| compound | space group | theory | result |
|---|---|---|---|
| MgGeBi2 | R3m, No. 160 | r2SCAN+rVV10 | unit-cell volume (hexagonal axes, 48 atoms) 1401 Å³ |
| beta-Ge3N4 | - | PBEsol | unit cell volume (14 atoms) 173.0 Å³ |
| RuNiGe2 | P4/mmm, No. 123 | HSE06 | volume of the conventional unit cell 51.84 Å³; number of atoms in the cell 4; volume per atom 12.96 Å³ |
| La4Ru4AlGa | C2, No. 5 | r2SCAN | cell volume 443.2 Å³; number of formula units Z 2 |
| Sr2HfTiO6 | Fm-3m | PBE | cell volume V 526.7 Å³; number of atoms in the cell 40; volume per atom 13.17 Å³ |
| ScSi2NbO8 | I-4m2 | LAK | volume of the unit cell (24 atoms) 253.2 Å³; volume per atom 10.55 Å³ |
| KCrV2O7 | P2/c, No. 13 | r2SCAN+U | cell volume V (Z = 2) 264.0 Å³ |
| MgSnSe2 | P-3m1, No. 164 | PET-OMAD-S (machine-learned potential) | unit cell volume 94.61 Å³; number of atoms in the cell 4 |
| Sr2BiNbO6 | P4/mmm | PBE | volume of the conventional unit cell (Z = 1) 155.7 Å³ |
| TiTaSi | P4/nmm, No. 129 | PBEsol | unit-cell volume (Z = 2) 91.53 Å³; volume per atom 15.26 Å³ |
| Pt4AgSn5 | Cmcm, No. 63 | r2SCAN | cell volume (40 atoms) 832.8 Å³; volume per atom 20.82 Å³ |
| MnSnN2 | Pna21, No. 33 | r2SCAN+rVV10 | unit cell volume (16 atoms) 222.6 Å³; volume per atom 13.91 Å³ |
| W4H(N2)(N3)23 | P1, No. 1 | HSE06+D3 | cell volume V (Z = 1) 1178 Å³ |
| MgCrO4 | C2/m, No. 12 | HSE06 | cell volume 594.7 Å³; number of atoms in the cell 48 |
| In2Al3P5 | I-4m2, No. 119 | LDA | cell volume V 437.4 Å³; number of formula units Z 2 |
| Ca2Pd4SiGeSb2 | Amm2, No. 38 | HSE06 | cell volume V 406.8 Å³; number of formula units Z 2; volume per atom 20.34 Å³ |
| alpha-Li3AlH6 | - | r2SCAN | unit-cell volume (hexagonal axes) 519.6 Å³; number of formula units Z 6 |
| NaHg2GaO4 | I-42m | vdW-DF3-opt1 | volume of the conventional unit cell 242.4 Å³; number of formula units Z 2 |
| Fe3ZnGe | R-3m, No. 166 | r2SCAN | cell volume (hexagonal axes) 409.2 Å³; number of formula units Z 6 |
| Ba2MgH6 | P-3m1, No. 164 | r2SCAN+rVV10 | cell volume V (Z = 4) 514.4 Å³ |
| CoGe2 | Cmce | PBEsol | cell volume (Z = 8) 336.0 Å³ |
| Zr5VC4 | P-3m1, No. 164 | PBEsol | conventional cell volume 145.7 Å³; number of formula units Z 1 |
| Au4Ag3 | Immm, No. 71 | r2SCAN | volume of the conventional unit cell 243.6 Å³; number of formula units Z 2 |
| CuMnGa4S8 | P1 | PBEsol | conventional cell volume 279.4 Å³; number of atoms in the cell 14; volume per atom 19.96 Å³ |